Simulation summary

compound, symmetry, functional, result
Ca2Ag2CuNi7, Pm, PBEsol, cell volume V (Z = 1) 163.9 Å³
B2Al3N4P, I-4m2, LAK, cell volume V (20 atoms) 197.9 Å³